First-principles data

r2SCAN+rVV10 predicts that Cs2Hg3I8·H2O in Cm has a unit-cell volume of 1168 Å³ and a number of atoms in the cell of 32.
DFT-r2SCAN predicts that LuLi3Cl6 in #5 has a unit-cell volume of 433.6 Å³ and a number of formula units Z of 2.